Simulation summary

r²SCAN and r²SCAN+rVV10 predicts that BaSrZnAs<sub>2</sub> (Cmc2<sub>1</sub>, orthorhombic) (remark: signs depend on the cell's orientation) has an ionic part of the EO coefficient r<sub>33</sub> of 2.11 pm/V, an ionic part of the EO coefficient r<sub>13</sub> of -0.60 pm/V, an ionic part of the EO coefficient r<sub>51</sub> of -0.49 pm/V, an ionic part of the EO coefficient r<sub>42</sub> of -0.23 pm/V and an ionic part of the EO coefficient r<sub>23</sub> of -0.85 pm/V.